Simulation summary

compound & symmetry & method & remark & result \\
\hline
wurtzite copper(I) iodide & - & PBE+D3 & - & unit cell volume 111.9 Å³; number of atoms in the cell 4; volume per atom 27.97 Å³ \\
MnNi4Pt & Cmmm & DFT-r2SCAN & - & unit cell volume 142.8 Å³; number of formula units Z 2; volume per atom 11.90 Å³ \\
delta′-dititanium nitride & - & SevenNet-l3i5 (machine-learned potential) & - & unit cell volume 153.1 Å³; number of atoms in the cell 12 \\
PbSi$_{4}$C$_{5}$ & I-4, No. 82 & GFN1-xTB (tight binding) & - & unit cell volume 243.0 Å³; number of atoms in the cell 20 \\
germanium selenide & P6$_{3}$/mmc, No. 194 & PET-OMat-S (machine-learned potential) & - & unit cell volume (Z = 2) 93.46 Å³ \\
TiTaN & P4/mmm, No. 123 & DFT-r2SCAN & - & unit cell volume (Z = 1) 37.92 Å³ \\
Na$_{2}$Ti$_{3}$S$_{6}$ & R-3, No. 148 & r2SCAN+rVV10 & - & unit cell volume (hexagonal axes, Z = 3) 641.5 Å³ \\
Sn2SeTe3 & Pm & DFT-r2SCAN & - & unit cell volume 194.3 Å³; number of formula units Z 1 \\
LiZrCoSi & F-43m, No. 216 & MACE-MPA-0+D3(BJ) (machine-learned potential) & - & unit cell volume 203.8 Å³; number of formula units Z 4 \\
TaCu & R-3m & ADP (force field) & doubtful: it relaxed to a cell whose proportions differ from the given one's by over 8% & unit cell volume (hexagonal axes, Z = 3) 96.20 Å³ \\
KRb2BP2 & I4/mmm & PET-OMat-S (machine-learned potential) & - & unit cell volume 442.0 Å³; number of formula units Z 2; volume per atom 36.83 Å³ \\
RbBiTe$_{2}$ & R-3m, No. 166 & r2SCAN+rVV10 & - & unit cell volume (hexagonal axes) 459.0 Å³; number of atoms in the cell 12 \\
ordered Mg$_{0.5}$Cd$_{0.5}$O & Pmmn, No. 59 & DFT-PBEsol & - & unit cell volume 90.27 Å³; number of atoms in the cell 8 \\
IrPt$_{3}$Al$_{4}$ & Pm, No. 6 & PET-OMat-S (machine-learned potential) & - & unit cell volume (8 atoms) 123.9 Å³ \\
cubic magnesium stannide & - & r2SCAN+SOC & - & unit cell volume (12 atoms) 310.0 Å³ \\
Ca$_{2}$Cu$_{2}$AsSb & Amm2, No. 38 & PET-OMat-S (machine-learned potential) & - & unit cell volume 263.4 Å³; number of formula units Z 2 \\
MgAgPtZn & F-43m & MACE-MPA-0 (machine-learned potential) & - & unit cell volume 256.0 Å³; number of atoms in the cell 16; volume per atom 16.00 Å³ \\
GaBAl6P8 & P1 & DFT-PBEsol & - & unit cell volume (16 atoms) 306.4 Å³; volume per atom 19.15 Å³ \\
CaBF$_{5}$ & Pmn2$_{1}$, No. 31 & DFT-r2SCAN & - & unit cell volume (14 atoms) 149.5 Å³ \\
MoNi$_{2}$Ga & P4/mmm, No. 123 & DFT (LDA) & - & unit cell volume 47.74 Å³; number of atoms in the cell 4 \\
Ni$_{4}$Pt$_{3}$Zn & C2, No. 5 & DFT-r2SCAN & - & unit cell volume (16 atoms) 205.6 Å³ \\
LiU$_{3}$O$_{8}$ & Amm2, No. 38 & DFT-HSE06 & - & unit cell volume (24 atoms) 338.2 Å³; volume per atom 14.09 Å³ \\
Ba$_{4}$Ir$_{2}$AuZn & P-6m2, No. 187 & DFT-r2SCAN & - & unit cell volume 304.7 Å³; number of atoms in the cell 8 \\
TiAu$_{8}$ & I4/mmm, No. 139 & PET-OMat-S (machine-learned potential) & - & unit cell volume (Z = 2) 319.9 Å³; volume per atom 17.77 Å³ \\